Simulation summary

amorphous MgO-doped Ga₂O₃ (9.5 mol% MgO) | r²SCAN+rVV10 (remark: a learned potential made the glass; this method failed its lab check; its conductivities tend to be low) | Allen-Feldman thermal conductivity (100 K): 0.490 W/(m K) | Allen-Feldman thermal conductivity (150 K): 0.660 W/(m K) | Allen-Feldman thermal conductivity (200 K): 0.773 W/(m K) | Allen-Feldman thermal conductivity (250 K): 0.851 W/(m K) | Allen-Feldman thermal conductivity (400 K): 0.974 W/(m K) | Allen-Feldman thermal conductivity (500 K): 1.01 W/(m K)
amorphous In₂O₃-SiO₂-Ga₂O₃-SnO₂ (molar ratio 29.9:35:16.1:19) | r²SCAN+rVV10 (remark: a learned potential made the glass; this method failed its lab check; its conductivities tend to be low) | Allen-Feldman thermal conductivity (100 K): 0.391 W/(m K) | Allen-Feldman thermal conductivity (150 K): 0.503 W/(m K) | Allen-Feldman thermal conductivity (200 K): 0.577 W/(m K) | Allen-Feldman thermal conductivity (250 K): 0.627 W/(m K) | Allen-Feldman thermal conductivity (400 K): 0.706 W/(m K) | Allen-Feldman thermal conductivity (500 K): 0.731 W/(m K)
amorphous Zn56Si24In12Ga8 oxide | r²SCAN+rVV10 (remark: a learned potential made the glass; this method failed its lab check; its conductivities tend to be low) | Allen-Feldman thermal conductivity (100 K): 0.410 W/(m K) | Allen-Feldman thermal conductivity (150 K): 0.519 W/(m K) | Allen-Feldman thermal conductivity (200 K): 0.588 W/(m K) | Allen-Feldman thermal conductivity (250 K): 0.634 W/(m K) | Allen-Feldman thermal conductivity (400 K): 0.708 W/(m K) | Allen-Feldman thermal conductivity (500 K): 0.732 W/(m K)
amorphous Si63Al37 oxide | r²SCAN+rVV10 (remark: a learned potential made the glass; this method failed its lab check; its conductivities tend to be low) | Allen-Feldman thermal conductivity (600 K): 1.13 W/(m K)
amorphous La₂O₃-Sc₂O₃-TiO₂-ZrO₂ (molar ratio 25.2:18.7:33.1:23) | r²SCAN+rVV10 (remark: a learned potential made the glass; this method failed its lab check; its conductivities tend to be low) | Allen-Feldman thermal conductivity (100 K): 0.419 W/(m K) | Allen-Feldman thermal conductivity (150 K): 0.592 W/(m K) | Allen-Feldman thermal conductivity (200 K): 0.717 W/(m K) | Allen-Feldman thermal conductivity (250 K): 0.804 W/(m K) | Allen-Feldman thermal conductivity (400 K): 0.939 W/(m K) | Allen-Feldman thermal conductivity (500 K): 0.980 W/(m K)
amorphous Sb57Ga5Se38 | r²SCAN+rVV10 (remark: a learned potential made the glass; this method failed its lab check; its conductivities tend to be low) | Allen-Feldman thermal conductivity (600 K): 0.159 W/(m K)
amorphous Se₄₄Ge₃₁Si₁₃In₁₂ | r²SCAN+rVV10 (remark: a learned potential made the glass; this method failed its lab check; its conductivities tend to be low) | Allen-Feldman thermal conductivity (100 K): 0.181 W/(m K) | Allen-Feldman thermal conductivity (150 K): 0.195 W/(m K) | Allen-Feldman thermal conductivity (200 K): 0.201 W/(m K) | Allen-Feldman thermal conductivity (250 K): 0.204 W/(m K) | Allen-Feldman thermal conductivity (400 K): 0.207 W/(m K) | Allen-Feldman thermal conductivity (500 K): 0.208 W/(m K)
amorphous Hf67Y33 oxynitride with 22% N | r²SCAN+rVV10 (remark: a learned potential made the glass; this method failed its lab check; its conductivities tend to be low) | Allen-Feldman thermal conductivity (600 K): 0.933 W/(m K)